Computed values

crystal  symmetry  functional  result
CaCuSiGe₂  I4mm  r2SCAN  conventional cell volume 182.3 Å³; number of atoms in the cell 10
InB₃P₂Sb₂  Cmm2  PET-OMAD-S (machine-learned potential)  conventional cell volume (16 atoms) 292.3 Å³